Compound & Symmetry & System & Method & Remark & Result \\
\hline
rhombohedral LiIBr2 & R-3m, #166 & - & SevenNet-l3i5 (machine-learned potential) & - & wavenumber of the lowest-lying optical phonon at the Brillouin zone centre (negative if imaginary) 49.65 cm^-1 \\
RbGe$_3$NbO$_9$ & P$\bar{6}$c2 & - & r2SCAN & - & n (E ⊥ c) 1.739; n$_c$ 1.839 \\
TlThN(102) surface & P4/nmm & - & r2SCAN & - & surface energy σ 0.80 J/m² \\
CuC$_3$N$_3$H$_4$Br & P$\bar{1}$ & - & r2SCAN with spin–orbit coupling & - & VB spin splitting 0.00 meV; valence-band spin-splitting coefficient α 0.00 eV Å; conduction band spin-splitting energy 0.00 meV; conduction band spin splitting parameter α$_c$ 0.00 eV Å \\
MoIn$_{15}$Al$_{16}$Sb$_{32}$ & P$\bar{4}$2m & - & r2SCAN+rVV10 & - & bulk modulus K 52 GPa \\
ZrGa$_2$Al & I$\bar{4}$m2 & - & r2SCAN & - & Al 3p PDOS per atom integrated over occupied states 2.0; E$_F$-referenced center of mass of the occupied Al 3p partial DOS -3.41 eV \\
ZnAlAsS & R3m & V$_{\mathrm{S}}$ & r2SCAN with HSE06 band edges & further charges may be stable & ZPL position for electron capture by a center of charge +2 1.33 eV; lattice reorganization energy λ (e⁻ capture, initial q = +2) 0.68 eV; ⟨ħω⟩ (e⁻ capture, initial q = +2) 17 meV; lower bound on the Huang–Rhys factor S for electron capture in charge state +2 40.9; classical nonradiative multiphonon (NMP) barrier for electron capture in charge state +2 0.15 eV; peak photon energy emitted if electron capture by the +2 charge state is radiative 0.65 eV \\
Ag$_3$Zr$_2$F$_{14}$ & P$\bar{1}$ & - & r2SCAN & - & shear modulus 20.0 GPa; Young's modulus 50.7 GPa; ν 0.27; ρ 4.53 g cm⁻³; bulk modulus (K) 33.0 GPa; universal elastic anisotropy index 9.6 \\
MgZr$_2$C & R$\bar{3}$m & at the lattice parameters of MgTi$_2$C & PBEsol & - & electrical resistivity at 300 K 15.0 μΩ·cm \\
Ni2AuAl & P4/mmm & - & r2SCAN & - & Im ε$_{inter}$ at ħω = 3 eV 7.1; Im ε$_{inter}$ at ħω = 5 eV 6.4 \\
Y$_2$AuAl$_8$ & P4/mmm & - & r2SCAN & - & resistivity–mean free path product along the worst axis 29.3 ×10⁻¹⁶ Ω m² \\
Ba$_2$LaNbO$_6$ & Fm$\bar{3}$m & - & r2SCAN & - & distance to the convex hull 26 meV per atom; cohesive energy (E$_{coh}$) 6.42 eV per atom; ρ 6.08 g cm⁻³ \\